First-principles data

When rutile SnO2 (P42/mnm) is calculated with PET-OMAD-S (machine-learned potential), the average κ_L at room temperature is 36.58 W/m-K, the phonon thermal conductivity perpendicular to the c-axis at room temperature is 29.81 W/m-K, the κ_ph ∥ c at room temperature is 50.11 W/m-K and the κ_l,avg (300 K, no isotope scattering) is 38.59 W/m-K. In experiments on it, the thermal conductivity is 0.311 W/(cm K) (ceramic, 315 K, 98 wt% SnO2, bulk density 6.5 g/cm3), the thermal conductivity is 55 W/(m K) (rutile, in the basal plane) and the thermal conductivity is 51.4 W/(m K) (tetragonal, single crystal, along c, 298 K, laser flash). We ran r2SCAN on SiSn (Iba2) (remark: doubtful: two programs disagree under PBEsol; metallic, and in good metals electrons carry most of the heat; the lattice part leaves out scattering by electrons, so may be too high) and found that its average κ_L at room temperature is 8.823 W/m-K. When cubic calcium fluoride (-0.75% [110] uniaxial strain) is calculated with PET-OMat-S (machine-learned potential), the average κ_L at room temperature is 7.326 W/m-K and the κ_l,avg (300 K, no isotope scattering) is 7.353 W/m-K. As measured, unstrained CaF2 (cubic, Fm-3m) has a thermal conductivity of 9.71 W/(m K) (single crystal, 309 K). When Ag2HgSiS4 (I-42m) is calculated with r2SCAN (remark: doubtful), the average κ_L at room temperature is 0.462 W/m-K, the phonon thermal conductivity perpendicular to the c-axis at room temperature is 0.493 W/m-K and the κ_l,avg (300 K, no isotope scattering) is 0.462 W/m-K. We ran PBEsol on tetragonal AgIn₃P₂Se₂ (#115) (remark: doubtful) and found that its average κ_L at room temperature is 2.646 W/m-K, its phonon thermal conductivity perpendicular to the c-axis at room temperature is 3.237 W/m-K and its κ_l,avg (300 K, no isotope scattering) is 2.656 W/m-K. When trigonal CdHg₂Zn₃S₆ (#156) is calculated with r2SCAN (remark: doubtful), the average κ_L at room temperature is 1.292 W/m-K, the κ_ph ∥ c at room temperature is 0.511 W/m-K and the κ_l,avg (300 K, no isotope scattering) is 1.313 W/m-K. We ran PBEsol on cubic cadmium(II) oxide (CdO) (#216) (pressure: 6 GPa) and found that its average κ_L at room temperature is 4.694 W/m-K and its κ_l,avg (300 K, no isotope scattering) is 4.772 W/m-K.